Calculated properties

ZnCd2CaSe4 in R3m, no. 160 | MACE-MPA-0 (machine-learned potential) | lowest zone-center optical phonon frequency (negative if imaginary) 14.72 1/cm
Ca4Sb2O(001) covered by In2O3(100) | r2SCAN+rVV10 | shortest interfacial contact distance 2.17 Å
ScAlN2 in P2/m, Si substituting for Al (site 2 of 2), 1 in 6 | r²SCAN | a-axis lattice constant 5.262 Å | unit cell dimension b 3.007 Å | c-axis lattice parameter 7.387 Å | ⟨d⟩ from the doped site to its 6 NNs 1.990 Å | change in average atomic volume -1.460 %
C8H4O6U in C2/c, no. 15 | r2SCAN+rVV10 | shear modulus G 10.2 GPa | tensile modulus 27.3 GPa | Poisson's coefficient ν 0.34 | density ρ 3.34 g/cm³ | inverse volume compressibility 22.3 GPa | universal anisotropy factor AU 4.4
SnS(100) on BaH2(001), coincidence cell 2 | r2SCAN+rVV10 with HSE06 band edges | valence band discontinuity ΔEv (positive if higher in SnS) 1.27 eV | conduction band discontinuity ΔEc (positive if higher in SnS) -1.38 eV
cubic TaN(100) on a Sc4C3(100) substrate | r2SCAN+rVV10 with HSE06 band edges (remark: this method failed a lab check: a barrier's change between two metals on one substrate) | barrier height ΦBn 0.81 eV | barrier height ΦBp 0.16 eV
TiCu3 in Pmmn | r²SCAN | real permittivity ε′ at 633 nm 0.54 | Im(ε) at 633 nm 21
C13H10F3NO2 in P-1, no. 2 | r2SCAN+rVV10 | electron occupation of the 2p subshell per nitrogen atom 3.6 | occupied N 2p band center relative to the valence band maximum -5.73 eV | electron occupation of the 2p subshell per fluorine atom 5.0 | occupied F 2p band center relative to the valence band maximum -7.11 eV